{"compound": "Mn3MgOTe3", "space_group": "No. 5", "method": "PBEsol", "total magnetic moment [μB per formula unit]": 0.00}
{"compound": "IrZn2CuO6", "space_group": "No. 14", "method": "r2SCAN+U", "total magnetic moment [μB per formula unit]": 0.00}
{"compound": "GdPdAuIn", "space_group": "R-3m", "method": "r2SCAN", "total magnetic moment [μB per formula unit]": 0.00}
{"compound": "Ti3O4", "space_group": "No. 136", "method": "r2SCAN+U", "total magnetic moment [μB per formula unit]": 0.00}